orthorhombic ordered Mg₂.₅Zn₀.₅Au (space group Pbam, orthorhombic)
functional: r2SCAN meta-GGA
mean atoms-in-molecules (AIM) basin volume for Mg: 6.6 Å³
mean atoms-in-molecules (AIM) basin volume for Au: 40.0 Å³
mean atoms-in-molecules (AIM) basin volume for Zn: 32.9 Å³

monoclinic BaZnGaF₇ (space group P2₁/c, monoclinic), F vacancy, Wyckoff position 4e at (0.02, 0.52, 0.73)
functional: HSE06 hybrid DFT
remark: further charges may be stable
transition level ε(+/-) measured from the VBM: 5.44 eV
transition level ε(+/-) measured down from the CBM: 1.97 eV

trigonal Cs₃Bi₂Cl₉ (space group P3̄m1, trigonal)
functional: r2SCAN+rVV10
mean atomic volume: 33.0 Å³ per atom

Ta3Nb (space group Fm-3m)
functional: r2SCAN meta-GGA
ε2^inter(0.5 eV): 5.5
ε2^inter(0.75 eV): 4.5
ε2^inter(1 eV): 5.9
ε2^inter(1.25 eV): 7.6
ε2^inter(1.5 eV): 7.6
ε2^inter(2 eV): 7.1